[DFT (r2SCAN)] Sr2IrZn in Cm, no. 8: cell volume (Z = 2) = 261.4 Å³, volume per atom = 32.67 Å³
[DFT (r2SCAN)] ordered Al0.5Sc0.25In0.25N in I-4m2, no. 119: volume of the conventional unit cell = 164.7 Å³, number of atoms in the cell = 16, volume per atom = 10.30 Å³
[hybrid DFT (HSE06)] CuZr2 in C2/m, no. 12: conventional cell volume = 235.6 Å³, number of formula units Z = 4
[GFN1-xTB (tight binding)] In7P5Sb2 in R3m, no. 160: unit cell volume (hexagonal axes) = 1197 Å³, number of atoms in the cell = 42, volume per atom = 28.49 Å³
[DFT (PBEsol)] MAX-phase niobium gallium carbide: volume of the conventional unit cell (8 atoms) = 113.4 Å³
[PET-OMAD-S (machine-learned potential)] Ag2CdGeS4 in Pmn21: conventional cell volume = 356.1 Å³, number of atoms in the cell = 16
[PET-OMAD-S (machine-learned potential)] ZrNbRu2 in Fm-3m, no. 225: unit cell volume = 257.6 Å³, number of atoms in the cell = 16
[DFT (r2SCAN)] Zr2CrZn16 in R3m, no. 160: unit cell volume (hexagonal axes) = 845.3 Å³, number of atoms in the cell = 57